## monoclinic iridium diselenide (C2/m)
r²SCAN results
cell volume (18 atoms): 352.0 Å³

## monoclinic Be2Sr3O5 (P21/c)
r²SCAN results
cell volume: 278.2 Å³
number of formula units Z: 2

## monoclinic Ca4SrS5 (C2/m)
r2SCAN+D3(BJ) results
cell volume: 471.2 Å³
number of formula units Z: 2

## CdZnO2 (P3m1)
WC results
cell volume (8 atoms): 112.0 Å³

## La2FeTe4 (Fd-3m)
r2SCAN+rVV10 results
cell volume (56 atoms): 2054 Å³

## MnNi5 (Cmmm)
HSE06 results
cell volume (12 atoms): 138.5 Å³
volume per atom: 11.54 Å³

## trigonal Sn2PdAu (P-3m1)
PBE results
cell volume (Z = 1): 88.23 Å³

## tetragonal Ag3NaBr3I (P4/mmm)
vdW-DF-cx results
cell volume (Z = 1): 203.4 Å³

## cubic TiTa3C4 (Pm-3m)
rSCAN results
cell volume (Z = 1): 86.98 Å³

## cubic HgTlRb2F6 (Fm-3m)
r²SCAN results
cell volume: 776.4 Å³
number of formula units Z: 4

## hexagonal Bi2Ag3K3 (P-6m2)
PBEsol results
cell volume (8 atoms): 243.6 Å³

## Ni6FeSb (Cmmm)
vdW-DF2 results
cell volume: 209.7 Å³
number of atoms in the cell: 16

## monoclinic SiSnBi (Cm)
SevenNet-l3i5 (machine-learned potential) results
cell volume (Z = 2): 154.6 Å³
volume per atom: 25.77 Å³

## Sr5CaMg6 (Immm)
r²SCAN results
cell volume (24 atoms): 864.2 Å³

## tetragonal CdAg2Se4 (I41/a)
HSEsol results
remark: doubtful: the cell's symmetry or starting geometry may have kept it from a lower structure
cell volume (Z = 4): 621.0 Å³

## tetragonal Mg2SeTe (I-42d)
LDA results
cell volume: 457.4 Å³
number of formula units Z: 4
volume per atom: 28.59 Å³